First-principles data

* Na4HgO3 (C2/m): DFT-r2SCAN magnetic moment per formula unit 0.00 μB
* HfZr2VSe8 (P2/m): r²SCAN+rVV10 (remark: another spin order may be lower) magnetic moment per formula unit 1.14 μB
* Li2Ti6O13 (C2/m): DFT-r2SCAN magnetic moment per formula unit 0.00 μB
* Cs3Zr2F11 (I4/mmm): DFT-r2SCAN magnetic moment per formula unit 0.00 μB
* Al5As3S3 (Pmm2): DFT-r2SCAN magnetic moment per formula unit 0.00 μB
* SnGeF8 (Cmmm): r²SCAN+rVV10 magnetic moment per formula unit 0.00 μB
* Ag5Hg2Cl9 (C2/m): DFT-r2SCAN magnetic moment per formula unit 0.00 μB
* TiVSn2O8 (Immm): DFT-r2SCAN (remark: another spin order may be lower) magnetic moment per formula unit 1.00 μB
* KLiO (P213): r²SCAN+rVV10 magnetic moment per formula unit 0.00 μB
* NiIr7 (Fm-3m): vdW-DF2 magnetic moment per formula unit 1.63 μB
* BaSe3 (P-421m): DFT-r2SCAN magnetic moment per formula unit 0.00 μB
* CoBe2Si (Fm-3m): DFT-r2SCAN magnetic moment per formula unit 0.00 μB
* Pd2Te3 (R-3m): r²SCAN+rVV10 magnetic moment per formula unit 0.00 μB
* Cs2Mn3CoF12 (R-3m): PBE+U (remark: another spin order may be lower) magnetic moment per formula unit 10.01 μB
* InGaO3 (R-3): DFT-r2SCAN magnetic moment per formula unit 0.00 μB
* TlV3O8 (P21/m): DFT-r2SCAN magnetic moment per formula unit 0.00 μB
* Y5Pt2Bi (Amm2): DFT-r2SCAN (remark: the magnetic order is undecided) magnetic moment per formula unit 0.34 μB
* cubic antiperovskite Ba3SbN: DFT-r2SCAN magnetic moment per formula unit 0.00 μB
* Ca2FeNi3P4 (P-4m2): DFT-r2SCAN magnetic moment per formula unit 0.00 μB
* Ta2Co3NiSi4 (P-4m2): vdW-DF-cx (remark: another spin order may be lower) magnetic moment per formula unit 0.52 μB
* NaSc5Ni4Bi4Te2 (P3m1): DFT-r2SCAN magnetic moment per formula unit 0.00 μB
* La3MoO6 (R-3): DFT-r2SCAN (remark: not the ground state) magnetic moment per formula unit 3.0 μB
* FeNiTi2O6 (R3): DFT-PBEsol (remark: another spin order may be lower) magnetic moment per formula unit 6.0 μB
* Tl3PaF8 (Pm-3m): PBE0 magnetic moment per formula unit 0.00 μB
* GdCu2 (Imma): DFT-HSE06 (remark: other calculations of this phase find no net moment) magnetic moment per formula unit 7.46 μB
* LaBiFe4O9 (Pmc21): r²SCAN+U magnetic moment per formula unit 0.00 μB
* CrAsO4 (Pnma): DFT-HSE06 (remark: the magnetic order is undecided) magnetic moment per formula unit 0.00 μB
* Fe2Co2Sn (R-3m): DFT (LDA) (remark: another spin order may be lower) magnetic moment per formula unit 7.48 μB
* TiMnPtIn (F-43m): DFT-PBEsol (remark: doubtful; another spin order may be lower) magnetic moment per formula unit 2.12 μB
* MnFeBeSi (I-4m2): DFT-r2SCAN magnetic moment per formula unit 2.5 μB
* Nb8RhSi2Sb4 (I-42m): DFT-r2SCAN magnetic moment per formula unit 0.00 μB
* CuNiO2 (Pmmm): DFT-HSE06 (remark: doubtful: it relaxed to a cell whose proportions differ from the given one's by over 8%; another spin order may be lower) magnetic moment per formula unit 1.0 μB